Calculated properties

## ordered Mg0.4Hg0.2Zn0.4Se (I-4m2, no. 119)
HSE06 results
calculated min. direct gap: 1.92 eV
calculated energy gap including spin-orbit interaction: 1.81 eV
calculated spin-orbit-corrected direct band-gap energy: 1.81 eV

## magnesium calcium zinc oxide MgCaZn3O5 (Imm2, no. 44)
PBEsol results
enthalpy of formation: -1.97 eV per atom

## Ti-Sn compound Ti5Sn3 (P63/mcm, no. 193)
r²SCAN results
Ti 3d projected DOS at the Fermi level (states/eV per Ti atom): 0.99
Sn 5s projected DOS at the Fermi level (states/eV per Sn atom): 0.003
Sn 5p projected DOS at the Fermi level (states/eV per Sn atom): 0.062

## forsterite (Mg2SiO4) (Pnma, no. 62)
B3LYP results
calculated min. direct gap: 6.99 eV
measured: band gap 7.8 eV (forsterite)